[r2SCAN] Co6AlGe in No. 123: volume = 11.3 Å³ per atom
[r2SCAN] Au3ZnGa2 in No. 123, lattice parameters set to Ir3ZnGa2 values: N(E) within ~0.2 eV of EF = 0.194 states/eV per atom, direction-averaged Drude plasma frequency = 8.079 eV, in-plane Drude plasma frequency = 8.152 eV, Drude ħω_p (c-axis component) = 7.932 eV, ρ0λ averaged over transport directions = 10.59 10⁻¹⁶ Ω m², ab-plane ρ × λ = 10.30 10⁻¹⁶ Ω m²